DFT results

| compound | symmetry | case | theory | remark | surface energy [J/m²] |
|---|---|---|---|---|---|
| CsNdO2 | P63/mmc | (0001) surface | r²SCAN | - | 0.37 |
| KSbS2 | C2/c | (110) surface, ending in K over S | r²SCAN+rVV10 | - | 0.27 |
| (110) Ca₄GeSe₅ surface | #79 | terminated by half a layer of GeSe over CaSe | r²SCAN+rVV10 | - | 0.67 |
| (100) CrWF₆ surface | #11 | - | r²SCAN+U | - | 0.66 |
| Er2RuIr | P4/mmm | (112) surface | r²SCAN | - | 1.88 |
| (101̄0) RhCu₅ surface | #155 | film thickness 5.1 Å | MACE-MPA-0 (machine-learned potential) | - | 1.62 |
| (112̄1) LiMnP surface | #189 | - | r²SCAN | - | 0.75 |
| (301) InSn₂Br₅ surface | #140 | - | r²SCAN+rVV10 | - | 0.25 |
| (100) NiV₂S₄ surface | #12 | terminated by half a layer of Ni over S | r²SCAN | - | 0.72 |
| (013) KTlTe surface | #62 | - | r²SCAN+rVV10 | - | 0.28 |
| Os2TiAl | P4/mmm | (111) surface | r²SCAN | - | 2.79 |
| (101̄4) ThTaN₃ surface | #161 | - | r²SCAN | - | 1.72 |
| (100) arsenic triselenide surface | #62 | terminated by Se over AsSe | r²SCAN+rVV10 | - | 0.21 |
| (201̄) Ba₂SrIr₂O₉ surface | #8 | - | r²SCAN | may be polar | 0.69 |
| (112) La₂Au₃Ga₄Al surface | #115 | terminated by AuGa over La₂AuGa₂Al | r²SCAN | - | 1.07 |
| La2ZnBi4 | P-4m2 | (112) surface | r²SCAN+rVV10 | - | 0.81 |
| (110) Cd₂Mn₃O₈ surface | #12 | film thickness 15.1 Å | PBEsol | not the ground state | 1.09 |
| (112̄0) GaAl₃AsSb₃ surface | #156 | film thickness 10.7 Å | r²SCAN+SOC | doubtful: it includes the strain energy of another functional's geometry | 0.52 |
| MnFe5RhPt | P4mm | (102) surface | r²SCAN | - | 2.27 |
| K2SeBr6 | P4/mnc | (101) surface, ending in Br over KBr | r²SCAN+rVV10 | - | 0.16 |
| (101̄0) Co₂Rh surface | #164 | - | r²SCAN+rVV10 | - | 2.65 |
| (100) NaCl-type lanthanum nitride surface | - | - | r²SCAN | - | 0.60 |
| (211) beta-Mn-type Mo₃Al₂C surface | - | - | r²SCAN | - | 2.29 |
| (101) BaMg₂F₆ surface | #123 | - | r²SCAN | may be polar | 0.83 |